Calculated properties

r2SCAN with HSE06 band edges run on BeTe(110)–TiCr2 interface (remark: this method failed its lab check) finished: electron Schottky barrier = 1.27 eV, hole Schottky barrier = 1.14 eV
r2SCAN+rVV10 with HSE06 band edges run on R-3c LaAlO3(10-11) on P63/mmc WS2(0001), fit 2 finished: VBO (film relative to the substrate) = -1.71 eV, CBO (film relative to the substrate) = 2.03 eV
N12-SX run on CdGeO3 (cadmium metagermanate) in #15, (001) facet, 5.3 Å slab finished: calculated band-gap energy = 3.13 eV
r2SCAN with HSE06 band edges run on ordered Mg0.5Hg0.5SiP2 in #82, Li at the Hg position finished: transition level ε(-/0) measured from the VBM = 0.04 eV, transition level ε(-/0) measured down from the CBM = 2.15 eV
r2SCAN run on scandium aluminate perovskite in #62, neutral Al vacancy defect, Al-rich limit finished: formation energy without structural relaxation = 14.38 eV, total magnetic moment change ΔM = 1 μ_B
r2SCAN with HSE06 band edges run on β-magnesium orthosilicate, H in an interstitial position, in the growth regime where the defect forms most readily finished: formation energy (charge +1, Fermi level at VBM) = -2.08 eV, formation energy (charge -1, Fermi level at VBM) = 7.15 eV
r2SCAN run on FeHfSi3 in #71 finished: E_f = -0.38 eV atom⁻¹
PET-OMat-S (machine-learned potential) run on CoIr3NiPt in #6, 1/1 superlattice finished: E_f = 0.08 eV atom⁻¹
HSE06 run on ScInNb2O8 in P21, 2 + 2 superlattice finished: mean separation ⟨d⟩ between indium and its 4 closest neighbors = 2.092 Å, mean separation ⟨d⟩ between scandium and its 4 closest neighbors = 2.054 Å
r2SCAN and r2SCAN+rVV10 run on NiAs-type MgTe in P63/mmc finished: electronic dielectric constant = 7.59, ionic dielectric constant = 9.97, refr. index = 2.75, birefringence Δn = 0.014, reflectance in the transparent region below the gap = 0.218, electronic polarizability = 8.53 Å³ per formula unit
r2SCAN+U run on NiP2O6 (nickel metaphosphate) in #15 finished: per-axis rms displacement of Ni atoms from equilibrium at 0 K = 0.040 Å, per-axis rms displacement of P atoms from equilibrium at 0 K = 0.040 Å, per-axis rms displacement of O atoms from equilibrium at 0 K = 0.058 Å
r2SCAN run on ordered Hg0.2Cd0.8Te in #160 finished: bulk modulus B0 = 40 GPa